| crystal | theory | remark | result |
|---|---|---|---|
| interface of In0.6875Al0.3125As0.1875P0.8125 with In0.9375Ga0.0625P0.8125Sb0.1875 on a (001) InP substrate | HSE06 + SOC | - | conduction band lineup (In0.9375Ga0.0625P0.8125Sb0.1875 measured from In0.6875Al0.3125As0.1875P0.8125) -0.381 eV; valence band lineup (In0.6875Al0.3125As0.1875P0.8125 measured from In0.9375Ga0.0625P0.8125Sb0.1875) -0.405 eV; calculated energy gap of In0.6875Al0.3125As0.1875P0.8125 1.697 eV; calculated energy gap of In0.9375Ga0.0625P0.8125Sb0.1875 0.912 eV |
| interface of ZnS0.0625Se0.9375 with GaAs0.75Sb0.25 on a (110) GaAs substrate | HSE06 + SOC | this method failed a lab check: barrier for electrons | conduction band lineup (GaAs0.75Sb0.25 measured from ZnS0.0625Se0.9375) -0.008 eV |
| interface of In0.5Al0.5As0.875P0.125 with In0.9375Ga0.0625P on a (001) InP substrate | HSE06 + SOC | - | conduction band lineup (In0.9375Ga0.0625P measured from In0.5Al0.5As0.875P0.125) -0.269 eV; valence band lineup (In0.5Al0.5As0.875P0.125 measured from In0.9375Ga0.0625P) 0.128 eV; calculated energy gap of In0.5Al0.5As0.875P0.125 1.506 eV; calculated energy gap of In0.9375Ga0.0625P 1.365 eV |
| In0.0625Ga0.9375As0.625Sb0.375/GaAs on AlAs0.875Sb0.125(001) | HSE06 + SOC | - | conduction band lineup (GaAs measured from In0.0625Ga0.9375As0.625Sb0.375) -0.064 eV; valence band lineup (In0.0625Ga0.9375As0.625Sb0.375 measured from GaAs) 0.435 eV; calculated energy gap of In0.0625Ga0.9375As0.625Sb0.375 0.742 eV; calculated energy gap of GaAs 1.112 eV |
| interface of Zn0.125Mg0.875S0.8125Te0.1875 with CdS on a (001) GaAs substrate | HSE06 + SOC | - | conduction band lineup (CdS measured from Zn0.125Mg0.875S0.8125Te0.1875) -1.275 eV; valence band lineup (Zn0.125Mg0.875S0.8125Te0.1875 measured from CdS) 0.125 eV; calculated energy gap of Zn0.125Mg0.875S0.8125Te0.1875 3.192 eV; calculated energy gap of CdS 2.043 eV |
| interface of In0.75Al0.25As0.875Sb0.125 with AlAs0.125Sb0.875 on a (001) InP substrate | HSE06 + SOC | - | conduction band lineup (AlAs0.125Sb0.875 measured from In0.75Al0.25As0.875Sb0.125) 0.753 eV; valence band lineup (In0.75Al0.25As0.875Sb0.125 measured from AlAs0.125Sb0.875) -0.222 eV; calculated energy gap of In0.75Al0.25As0.875Sb0.125 0.646 eV; calculated energy gap of AlAs0.125Sb0.875 1.18 eV |
| In0.4375Al0.5625As/In0.75Al0.25As0.4375P0.5625 on InP(001) | HSE06 + SOC | - | conduction band lineup (In0.75Al0.25As0.4375P0.5625 measured from In0.4375Al0.5625As) -0.184 eV; valence band lineup (In0.4375Al0.5625As measured from In0.75Al0.25As0.4375P0.5625) 0.071 eV; calculated energy gap of In0.4375Al0.5625As 1.528 eV; calculated energy gap of In0.75Al0.25As0.4375P0.5625 1.415 eV |
| interface of InAs0.0625P0.9375 with In0.875Al0.125As on a (110) InAs0.0625P0.9375 substrate | HSE06 + SOC | - | conduction band lineup (In0.875Al0.125As measured from InAs0.0625P0.9375) -0.192 eV; valence band lineup (InAs0.0625P0.9375 measured from In0.875Al0.125As) -0.490 eV; calculated energy gap of InAs0.0625P0.9375 1.304 eV; calculated energy gap of In0.875Al0.125As 0.622 eV |
| interface of β-Al0.25In0.25Ga1.5O3 with β-Al0.5In0.5GaO3 on a (010) β-Al0.25In0.25Ga1.5O3 substrate | a dielectric-dependent hybrid + SOC | - | conduction band lineup (β-Al0.5In0.5GaO3 measured from β-Al0.25In0.25Ga1.5O3) -0.071 eV; calculated energy gap of β-Al0.25In0.25Ga1.5O3 4.944 eV; calculated energy gap of β-Al0.5In0.5GaO3 4.694 eV |
| interface of Zn0.5625Mg0.4375S0.6875Te0.3125 with Hg0.4375Zn0.0625Mg0.5S on a (001) GaAs substrate | HSE06 + SOC | - | conduction band lineup (Hg0.4375Zn0.0625Mg0.5S measured from Zn0.5625Mg0.4375S0.6875Te0.3125) -0.984 eV; valence band lineup (Zn0.5625Mg0.4375S0.6875Te0.3125 measured from Hg0.4375Zn0.0625Mg0.5S) 0.857 eV; calculated energy gap of Zn0.5625Mg0.4375S0.6875Te0.3125 2.308 eV; calculated energy gap of Hg0.4375Zn0.0625Mg0.5S 2.181 eV |
| interface of β-Al0.25In0.5Ga1.25O3 with β-Al0.75In0.5Ga0.75O3 on a (−201) β-Al0.75In0.5Ga0.75O3 substrate | a dielectric-dependent hybrid + SOC | - | conduction band lineup (β-Al0.75In0.5Ga0.75O3 measured from β-Al0.25In0.5Ga1.25O3) 0.227 eV; calculated energy gap of β-Al0.25In0.5Ga1.25O3 4.63 eV; calculated energy gap of β-Al0.75In0.5Ga0.75O3 4.96 eV |
| In0.8125Al0.1875As/Al0.75Ga0.25As0.25Sb0.75 on In0.875Al0.125As(001) | HSE06 + SOC | - | conduction band lineup (Al0.75Ga0.25As0.25Sb0.75 measured from In0.8125Al0.1875As) 1.05 eV; valence band lineup (In0.8125Al0.1875As measured from Al0.75Ga0.25As0.25Sb0.75) -0.284 eV; calculated energy gap of In0.8125Al0.1875As 0.676 eV; calculated energy gap of Al0.75Ga0.25As0.25Sb0.75 1.44 eV |